First-principles data

* CrGa in No. 63: PBEsol+DMFT electronic heat capacity coefficient γ 17.250 mJ/(mol K²)
* RuCo2Ni in Cm, +1.5% biaxial strain in the (010) plane: PBEsol+DMFT electronic heat capacity coefficient γ 38.244 mJ/(mol K²)
* VCrN in No. 157, 1 + 1 superlattice: PBEsol+DMFT electronic heat capacity coefficient γ 9.228 mJ/(mol K²)
* WCr2, film, in (001) orientation,, about 13 Å thick, with V for the outermost Cr: PBEsol+DMFT electronic heat capacity coefficient γ 16.554 mJ/(mol K²)
* TaNbP2 in No. 7: PBEsol+DMFT electronic heat capacity coefficient γ 0.280 mJ/(mol K²)
* Ru4Zn3NiP4 in No. 215: PBEsol+DMFT electronic heat capacity coefficient γ 17.03 mJ/(mol K²)
* TiAl2Si in No. 139, on the lattice of ZrAl2Si: PBEsol+DMFT electronic heat capacity coefficient γ 6.120 mJ/(mol K²)
* (101)-oriented ZrCo2Ni4 surface in No. 139, 11.0 Å film: PBEsol+DMFT electronic heat capacity coefficient γ 77.70 mJ/(mol K²)
* Pd6Cu in No. 12: PBEsol+DMFT electronic heat capacity coefficient γ 30.422 mJ/(mol K²)
* Ta3Pd in No. 223: PBEsol+DMFT electronic heat capacity coefficient γ 7.848 mJ/(mol K²)
* CoPt4Cu3 in No. 1: PBEsol+DMFT electronic heat capacity coefficient γ 66.032 mJ/(mol K²)
* Y3Pd3Si2Ge in P-62m: PBEsol+DMFT electronic heat capacity coefficient γ 10.566 mJ/(mol K²)
* MgScNi, film, in (001) orientation,, about 8 Å thick (on the ordered crystal's own axes), with Cd for the outermost Mg: PBEsol+DMFT electronic heat capacity coefficient γ 6.729 mJ/(mol K²)
* Pt2NiTe6 in No. 162: PBEsol+DMFT electronic heat capacity coefficient γ 8.946 mJ/(mol K²)
* Pt4CoNi in No. 129, +1.5% shear strain between [110] and [001]: PBEsol+DMFT electronic heat capacity coefficient γ 70.68 mJ/(mol K²)
* TiAu3Zn3 in No. 148: PBEsol+DMFT electronic heat capacity coefficient γ 16.646 mJ/(mol K²)